Simulation summary

Task: estimate the r2SCAN meta-GGA result for Ru2ZnSi (space group Cmcm, #63) (remark: metallic, and in good metals electrons carry most of the heat).
Answer: bulk modulus divided by modulus of rigidity 2.59, longitudinal wave velocity 5.89 km/s, shear wave velocity 2.98 km/s, mean sound speed 3.34 km/s, θ_D 418 K and minimum lattice thermal conductivity κ_min 1.2 W/(m·K)